DFT results

monoclinic KZn4(BO3)3 (#13), single point on the r2SCAN geometry by G0W0 from PBE -> calculated lowest direct bandgap 5.69 eV
cubic LaNi2(111) on top of cubic aluminum antimonide (100), lattice match 4 by r2SCAN+rVV10 (remark: this method failed a lab check: work of separation) -> W_sep 2.35 J m-2
tetragonal CaScRh2 (#123) by HSE06 -> calculated E_gap 0.00 eV
LiFeMoO4Cl (P21/m) by r2SCAN+U -> Néel temperature T_N 32 K, molecular-field ordering temperature 82 K, Weiss constant θ -83 K
Ag5(PO4)F2 (Amm2) by HSE06 + spin-orbit coupling -> S (undoped, τ ∝ 1/DOS, 900 K) -814 uV/K
monoclinic Sr2YWO6 (#14) by r2SCAN+U -> electric field gradient (EFG) V_zz at tungsten nuclei 17.4 ×10²¹ V/m², EFG asymmetry parameter η at the W site 0.63
tetragonal Cs2PaI5Br (#107) by r2SCAN+rVV10 -> formation energy per atom -1.58 eV atom⁻¹
cubic Nb3Ni3C (#227) by r2SCAN (remark: metallic, and in good metals electrons carry most of the heat) -> Pugh ratio (K/G) 1.99, longitudinal wave speed c_L 6.54 km/s, speed of sound (transverse waves) 3.59 km/s, average sound velocity 4.00 km/s, θ_Debye 508 K, amorphous limit of the lattice thermal conductivity 1.4 W/m·K
monoclinic Ca3SiO4Cl2 (#14) by r2SCAN -> silicon 3p occupation number per atom 0.9, Si 3p-band center vs. VBM (occupied states) -3.35 eV, oxygen 2p occupation number per atom 5.3, O 2p-band center vs. VBM (occupied states) -1.75 eV, chlorine 3p occupation number per atom 5.7, Cl 3p-band center vs. VBM (occupied states) -1.51 eV
hexagonal Sr4Ca3Al5 (#194) by r2SCAN+rVV10 -> shear modulus μ 17 GPa, Young modulus 42 GPa
Cu2SnTe3 (Cc), -1% uniaxial strain along [001] by PET-OMat-S (machine-learned potential) -> cell volume per atom 29.3 Å3/atom
cubic zirconia(110) (distorted by relaxation) on top of α-Ta(110) by r2SCAN+rVV10 (remark: this method missed its lab check) -> normal component of the film's electronic dielectric tensor 5.02